Calculated properties

When MnIrO4 (I41md, no. 109) (temperature: 300) is calculated with Boltzmann equation in the hybrid HSE06, the mean width of the phonons, as a share of their frequency, at 300 K by the Boltzmann equation in HSE06 is 0.49 %.

We ran Boltzmann equation in the hybrid HSE06 on LiBe4P3 (R-3m, no. 166) (temperature: 300) and found that its mean width of the phonons, as a share of their frequency, at 300 K by the Boltzmann equation in HSE06 is 15.87 %.